DFT results

samarium thorium nitride (Sm₃ThN₄) (Cmmm, orthorhombic) was studied in DFT (r2SCAN) (remark: 4f moments left out), where its magnetization M equals 0.00 μB/atom.
Within r2SCAN+rVV10 with HSE06 band edges, a MgBr₂/HfNCl van der Waals heterostructure is found to have a barrier height for electrons going from the bottom layer to the top layer of 1.96 eV.
the Fe-Ni-Ga compound Fe₅NiGa₂ (I4/mmm, tetragonal) ((100) in-plane biaxial strain of -1%) was studied in DFT (r2SCAN), where its cell volume per atom equals 11.8 A^3/atom.
Within r2SCAN with HSE06's shift, amorphous In64Zn21Sn15 oxide (remark: a learned potential made the glass) is found to have a n at 633 nm of 2.129.
Within DFT (r2SCAN), AsCeNaO₅ (C2/c, monoclinic) is found to have a m*h,∥c of 0.70 m0 and a hole effective mass along b of 46 m0.
AsHf₆P₂ (P-62m, hexagonal) was studied in DFT (r2SCAN), where its DOS within ~0.2 eV of EF equals 0.640 states/eV per atom.
the Hf-Pt compound Hf₅Pt₃ (P4/mmm, tetragonal) was studied in DFT-PBEsol, where its DOS within ~0.2 eV of EF equals 0.664 states/eV per atom.
Within BLYP, β-AlLi (Fd-3m, cubic) (biaxially strained by +2.25% in the (110) plane, cell otherwise fixed) is found to have a DOS within ~0.2 eV of EF of 0.182 states/eV per atom, a Fermi-surface average of vF of 5.363 10⁵ m/s, a ΔE vs. the undeformed cell of 5.280 meV per atom and an avg. in-plane stress (+ = tension) of 2.190 GPa.
SbH3SO4F6 (P-1) was studied in r2SCAN+rVV10, where its avg. Bader charge (Sb) equals 3.41 e, its avg. Bader charge (H) equals 0.70 e, its avg. Bader charge (S) equals 4.05 e, its avg. Bader charge (O) equals -1.32 e and its avg. Bader charge (F) equals -0.71 e.
Within DFT (r2SCAN), SSeY (Immm, orthorhombic) is found to have a modulus of the sulfur nuclear quadrupole coupling e²Qq/h of 2.34 MHz and a highest pure quadrupole resonance frequency of sulfur of 1.22 MHz.
Within hybrid DFT (HSE06), the (11-20) surface of La-Pd-Au-In compound LaPdAuIn (R3m, rhombohedral) (9.4 Å slab) (remark: doubtful: it includes the strain energy of another functional's geometry) is found to have a surface energy σ of 0.97 J m⁻².
Within DFT (r2SCAN), the Hf-Co-Ga compound Hf₃Co₈Ga (R3m, rhombohedral) is found to have a ΔEf of -0.26 eV/atom.
cubic K₂O(110) deposited on rock-salt MgO(100) was studied in r2SCAN+rVV10, where its work of interfacial separation equals 0.529 J m⁻², its shortest interfacial contact distance equals 2.04 Å and its interfacial dipole equals -1.47 eV.
cobalt gold fluoride (CoAu₂F₈) (P2₁/c, monoclinic) was studied in r2SCAN+U, where its cell volume per atom equals 14.0 A^3/atom.
Within DFT (r2SCAN), the (01-12) surface of barium silver fluoride (BaAg₆F₁₂) (R-3m, rhombohedral) (2 F (out of AgF₂) termination above Ag (out of AgF₂) and 2 F) is found to have a surface energy σ of 0.39 J m⁻².
Within PET-OMAD-S (machine-learned potential), the Au-Pd compound Au₃Pd₇ (C2/m, monoclinic) is found to have a bulk modulus B0 of 177 GPa.
Within DFT (r2SCAN), N₂SbSc₄Sn (P-6m2, hexagonal) is found to have a volume-normalised absorption cross-section of a small spherical particle in water over 400–700 nm of 20 μm²/μm³ and a volume-normalised absorption cross-section of a small spherical particle in water over 700–1350 nm of 4.7 μm²/μm³.
Within DFT (LDA), Pt2Ti5N4 (P-3m1) is found to have a bulk modulus B0 of 281 GPa.
Within a dielectric-dependent hybrid + SOC, the β-(AlₓIn₁₋ₓ)₂O₃ (x = 0.75)/β-(InₓGa₁₋ₓ)₂O₃ (x = 0.125) heterojunction grown on β-Al₁.₅In₀.₅O₃(001) is found to have a barrier height for electrons going from the first layer to the second layer of -0.947 eV, a calculated band gap Eg of the first layer of 6.105 eV and a calculated band gap Eg of the second layer of 4.863 eV.
Within DFT (r2SCAN), F₂OSn₂ (P4₂/nmc, tetragonal) is found to have an energy above hull (E_hull) of 86 meV per atom, a cohesive energy (E_coh) of 4.15 eV/atom, a ρ_calc of 5.61 g/cm3 and a ΔHf (incl. SOC) of -1.909 eV/atom. In experiments on F2OSn2 (C2/m), the density is 5.11 g/cm³ (single crystal, measured density).
Within MACE-MPA-0 (machine-learned potential), the Sc-Pd-Ag compound Sc₂Pd₃Ag (P4mm, tetragonal) ((001) in-plane biaxial strain of +1%) is found to have a cell volume per atom of 17.9 A^3/atom.
Within hybrid DFT (HSE06), LaMgNO (Pmc2₁, orthorhombic) is found to have a calculated minimum direct energy gap of 2.11 eV and a calculated E_gap with SO coupling of 1.98 eV.
Cs4OBrF (P21/m) was studied in hybrid DFT (HSE06), where its calculated minimum direct energy gap equals 2.84 eV and its calculated E_gap with SO coupling equals 2.77 eV.
Within DFT (r2SCAN), CGe₃Pb₂Si₂ (Cm, monoclinic) is found to have a DOS within ~0.4 eV of EF of 0.133 states/eV per atom and a highest Γ-point phonon frequency of the simulation cell of 682.0 cm⁻¹.
the AlₓGa₁₋ₓAs (x = 0.125)/AlAs heterojunction grown on GaAs(001) was studied in HSE06 + SOC, where its barrier height for holes going from the first layer to the second layer equals 0.514 eV, its calculated band gap Eg of the first layer equals 1.439 eV and its calculated band gap Eg of the second layer equals 1.971 eV.
Within r2SCAN+rVV10, potassium samarium holmium telluride (K₃SmHo₂Te₆) (C2/m, monoclinic) (remark: 4f levels left out) is found to have an energy above hull (E_hull) of 1 meV per atom, a ρ_calc of 5.39 g/cm3 and a ΔHf (incl. SOC) of -1.640 eV/atom.
iron fluoride (FeF₂) (Pbcn, orthorhombic) was studied in r2SCAN+U shifted to the HSE06 gap, where its threshold energy for direct absorption of 1 per micrometer equals 4.26 eV, its calculated onset energy in excess of the band gap Eg equals 0.75 eV, its threshold energy for direct absorption of 10 per micrometer equals 6.12 eV, its direct absorption coefficient at 589 nm equals 0.00 per μm and its ideal solar cell efficiency for a 0.5 μm thick absorber with direct absorption only equals 0.0 %.
F on the S site (FS) in silver bismuth indium sulfide (AgBi₂InS₅) (Cmc2₁, orthorhombic) (Wyckoff 4a (0, 0.43, 0.93), at the chemical potential limit that most favors the defect) was studied in r2SCAN with HSE06 band edges, where its midgap formation energy equals 0.56 eV.
The (10-10) surface of scandium gallium oxide (ScGaO₃) (P6₃/mmc, hexagonal) was studied in DFT (r2SCAN), where its E_vac − E_VBM equals 6.16 eV.
Within DFT (r2SCAN), 119Sn Mössbauer spectroscopy of La-Sc-Sn compound LaScSn₆ (P4/mmm, tetragonal) is found to have a mean IS (vs. CaSnO₃ or SnO₂) of 2.49 mm/s.
Ba2ZnB6O12 (P-1) was studied in DFT (r2SCAN), where its band center of the strongest IR absorption equals 1405 cm⁻¹, its highest infrared intensity among the vibrational modes equals 2739 km/mol, its IR intensity summed over all modes equals 16331 km/mol and its ωLO,max equals 1532 cm⁻¹.
the P₄SiSnZn₂(101) surface (I-4, tetragonal) (half a layer of Zn termination above P, from the bulk band edges) was studied in hybrid DFT (HSE06), where its E_vac − E_VBM equals 5.41 eV.